First-principles data

crystal & space group & case & measured & method & remark & result \\
\hline
triclinic Ga₄In₃AsSb₆ & P1 & - & - & DFT-PBEsol & - & calculated gap between filled and empty levels 0.000 eV \\
orthorhombic CuNi₂Hf & Pmmn & - & - & DFT-r2SCAN & - & states at the Fermi level 0.47 per eV per atom \\
orthorhombic NbTmSr₂O₆ & Imm2 & Sr 3d core electrons, reference: strontium, in space group 225 & - & DFT-r2SCAN & - & binding energy from the valence band top 132.44 eV; binding energy shift -1.76 eV; initial state part of the shift -3.45 eV; screening part of the shift 1.69 eV \\
tetragonal Sn₂Pd₈As & P4/mmm & - & - & DFT-r2SCAN & - & plasma frequency 3.22 eV; rms Fermi velocity 3.80 ×10⁵ m/s; resistivity times mean free path 20.5 ×10⁻¹⁶ Ω m²; lowest plasma frequency 3.14 eV; highest plasma frequency 3.26 eV; resistivity times mean free path along best axis 19.8 ×10⁻¹⁶ Ω m² \\
monoclinic SiO₂ (silicon(IV) oxide) & C2/m & - & SiO2 (quartz, P3121): band gap 9.0 eV (approximate) & DFT-HSE06 & - & calculated band gap 7.52 eV \\
triclinic CuP₁₅ & P1̄ & - & - & r2SCAN+rVV10 & - & exfoliation energy 24.7 meV/Å²; exfoliation energy 46 meV/atom; layer ionisation energy 5.60 eV; layer electron affinity 3.99 eV \\
Ca₀.₆Al₀.₄O₁.₂ in contact with 4H-SiC & - & - & - & r2SCAN with hybrid band edges & a learned potential made the glass; this method failed a lab check: barrier for electrons & electron barrier 0.16 eV \\
tetragonal Sn₂ZnMgAs₄ & I4̄ & Al on the Zn site & - & r2SCAN+rVV10 with HSE06 band edges & - & transition level above valence band (+1/0) 0.97 eV; transition level below conduction band (+1/0) 0.01 eV \\
orthorhombic Sn₆GaSr₂ & Amm2 & - & - & DFT-r2SCAN & - & states at the Fermi level per eV per atom of its element (Sr 4d) 0.23; states at the Fermi level per eV per atom of its element (Ga 4s) 0.058; states at the Fermi level per eV per atom of its element (Ga 4p) 0.12; states at the Fermi level per eV per atom of its element (Sn 5s) 0.045; states at the Fermi level per eV per atom of its element (Sn 5p) 0.27 \\
tetragonal MgCsRbBr₄ & I4mm & - & - & DD-r2SCANH & - & calculated band gap 6.78 eV \\
tetragonal InZrSe & P4/nmm & - & - & DFT-PBEsol & - & volume 21.1 Å³/atom \\
monoclinic Ti₅CaSr₂Ba₂O₁₅ & Pm & - & - & DFT-r2SCAN & - & electron Frohlich coupling 2.39; electron polaron binding 188 meV; mean longitudinal polar phonon 78 meV \\